First-principles data

| Compound | Space group | Functional | Lowest phonon frequency ω_min across Γ (acoustic modes excluded) and the cell-doubling q-points in vdW-inclusive r2SCAN [cm-1] |
|---|---|---|---|
| monoclinic In₂Rb₂As₂O | C2/m | r2SCAN+rVV10 | 28 |